Within r2SCAN, Ba2Pd5Ge4 (Fmmm) is found to have a ⟨V_Bader⟩(Ba) of 26.7 Å³, a ⟨V_Bader⟩(Pd) of 21.3 Å³ and a ⟨V_Bader⟩(Ge) of 18.9 Å³.